DFT results

Ga₈AsBr₈Cl₇ in C2
functional: rev-vdW-DF2
heat of formation: -0.81 eV/atom